Calculated properties

According to HSE06 hybrid DFT, NaPSe2 (space group R-3m) (on the lattice of NaAsSe2) has a mean distance to the closest neighbouring atom of 2.751 Å and an average P-site bond length (6 nearest neighbors) of 2.644 Å.

At the DFT (PBEsol) level, Al2PAs (space group Pmc21, No. 26) (under 6 GPa) shows a lowest zone-centre optic mode frequency (negative when imaginary) of 59.71 cm⁻¹, an average lattice thermal conductivity at room temperature of 30.24 W/(m K) and a directionally averaged lattice thermal conductivity at room temperature without isotope scattering of 30.24 W/(m K).

According to r2SCAN+rVV10, KUH2Cl8 (space group P-1, No. 2) has an energy separation to the next valence band of the same spin of 1.01 eV and an energy distance to the opposite-spin VBM of 1.05 eV.

According to r2SCAN+DMFT at 600 K with a fixed double counting, Fe4Rh3Pd (space group P4/mmm) has a magnetic-ion character at the poorer band edge in DMFT, set to 0 if gapless or if a wide band determines the gap of 0.00 % and an average long-lived magnetic moment of the Fe atoms from DMFT of 2.79 Bohr magnetons.

According to HSE06 hybrid DFT, HfSiTe4 (space group Cmc21, No. 36) has a theoretical Eg of 0.85 eV.

At the PBE0 level, the vacancy-Hf pair (Va_Y–Hf_Y) in cubic yttrium sesquioxide (remark: the host may rearrange around Hf_Y–v_Y(+1)) shows an ε(1+/2−) − Ev of 1.94 eV.

At the HSE06 hybrid DFT level, Cs2Au2ThSe4 (space group C2/m, No. 12) shows a theoretical Eg of 1.57 eV.

According to HSE06 hybrid DFT, Y2Cu4Pb5 (space group I4/mmm, No. 139) has a theoretical Eg of 0.00 eV.

At the r2SCAN+U shifted to the HSE06 gap level, CsFeBP2O8(OH) (space group P21/c, No. 14) shows a RI at 589 nm (along b) of 1.66, a refractive index n along [100] at λ = 589 nm of 1.67 and a n(589 nm, E ⊥ ab) of 1.69.

At the r2SCAN+rVV10 level, amorphous Bi2O3-Al2O3-TeO2 (molar ratio 40.4:35.1:24.6) (remark: a learned potential made the glass; this method failed its lab check; its conductivities tend to be low) shows a thermal conductivity (Allen-Feldman, 300 K) of 0.545 W/(m K) and an α(300 K) of 0.262 mm²/s.

According to r2SCAN+U, ZnMnTi(PO4)3 (space group Cc) has a one-dimensional rms displacement of Zn atoms at 298 K of 0.131 Å, a one-dimensional rms displacement of Mn atoms at 298 K of 0.075 Å, a one-dimensional rms displacement of Ti atoms at 298 K of 0.072 Å, a one-dimensional rms displacement of P atoms at 298 K of 0.074 Å and a one-dimensional rms displacement of O atoms at 298 K of 0.105 Å.

At the r2SCAN meta-GGA level, Y3Rh2Au3 (space group P4/mmm) shows a cell volume per atom of 20.2 Å³ per atom.

At the r2SCAN meta-GGA level, Mg2Ti5C3 (space group R-3m, No. 166) shows a reflectivity at 450 nm of 41 %, a reflectivity at 550 nm of 43 %, a reflectivity at 633 nm of 45 % and a reflectivity at 650 nm of 44 %.

According to r2SCAN meta-GGA, Mg4HgS5 (space group R3m, No. 160) has an electron mass m* in the basal (ab) plane of 0.23 m_0 and a me*[001] of 0.73 m_0.

At the r2SCAN with spin–orbit coupling level, p-type conduction in silver hexafluorotitanate (space group P-31m, No. 162) (remark: The holes are so heavy that they may hop rather than move in bands, which the calculation assumes) shows a Seebeck coefficient at 600 K and a carrier concentration of 1e+18 cm⁻³ of 902 μV/K, a Seebeck coefficient at 600 K and a carrier concentration of 1e+19 cm⁻³ of 704 μV/K, a Seebeck coefficient at 600 K and a carrier concentration of 1e+20 cm⁻³ of 505 μV/K and a Seebeck coefficient at 600 K and a carrier concentration of 1e+21 cm⁻³ of 306 μV/K.

According to r2SCAN shifted to the HSE06 gap, Ca3RhO6 (space group R-3, No. 148) has a refractive index in the long-wavelength limit of 2.54, an electronic contribution to the dielectric constant of 6.44, a real part of the complex refractive index at 589 nm of 3.29, a Δn (long-wavelength limit) of 0.098, a Δn(589 nm) of 0.209 and a direct-transition absorption onset at α = 1 × 10⁴ cm⁻¹ of 1.73 eV.